Simulation summary

- GaAlBAs$_3$ (space group P3m1): SOGGA11 (remark: doubtful: the gap is so narrow that the bands may be inverted) directionally averaged hole effective mass (harmonic mean) 0.155 mₑ
- PbTiAs$_2$O$_8$ (space group C2/m), (010) plane strained biaxially by +4.5%: HSE (remark: doubtful) directionally averaged hole effective mass (harmonic mean) 2.165 mₑ
- AgH4C2N3O2 (space group P21/c): HSE06+D3(BJ) (remark: doubtful) directionally averaged hole effective mass (harmonic mean) 4.036 mₑ
- Li$_3$CuCl$_4$ (space group R3m): HLE16 directionally averaged hole effective mass (harmonic mean) 2.593 mₑ
- CdSnSeTe (space group P6$_3$mc): rev-vdW-DF2 directionally averaged hole effective mass (harmonic mean) 0.292 mₑ
- Al$_2$SeSCl$_2$ (space group Pm), +2.4% strain along [010], no Poisson relaxation: TASK directionally averaged hole effective mass (harmonic mean) 2.178 mₑ, median photon energy hν for optical transitions 9.647 eV
- Na$_3$MoO$_4$ (space group I$\bar{4}$2m): r²SCAN (remark: doubtful) directionally averaged hole effective mass (harmonic mean) 4.754 mₑ
- GaAl4P4Sb (space group C2): GGA-PBEsol directionally averaged hole effective mass (harmonic mean) 0.370 mₑ
- CsSnAlF$_6$ (space group P1): HSE (remark: doubtful) directionally averaged hole effective mass (harmonic mean) 2.060 mₑ
- Li$_2$SrGeSe$_4$ (space group I$\bar{4}$2m), pressurized to 2 GPa: LDA directionally averaged hole effective mass (harmonic mean) 0.521 mₑ
- Mg$_3$N$_2$ (space group P$\bar{3}$m1): BLYP directionally averaged hole effective mass (harmonic mean) 0.425 mₑ
- KHBr$_2$ (space group I4/mcm), [001], [100] shear strain component = +3%: optB88-vdW directionally averaged hole effective mass (harmonic mean) 0.983 mₑ, strain-induced change in total energy 0.417 meV per atom, tangential stress 0.171 GPa